First-principles data

BeP₂O₆ [C222₁, No. 20] / r²SCAN, of the electrons alone, at long wavelengths / birefringence: 0.017 / refractive index: 1.483
SrCaIBr₃ [P2₁, No. 4] / r²SCAN, of the electrons alone, at long wavelengths / birefringence: 0.021 / refractive index: 1.858